Simulation summary

Q: What does DFT-r2SCAN give for La4FeSn in #71?
A: The occupation n_5d per La atom is 2.3, the lanthanum 5d band centre (filled states only, Fermi level at zero) is -1.48 eV, the occupation n_4f per La atom is 0.2, the lanthanum 4f band centre (filled states only, Fermi level at zero) is -1.11 eV, the occupation n_3d per Fe atom is 6.7 and the iron 3d band centre (filled states only, Fermi level at zero) is -2.28 eV.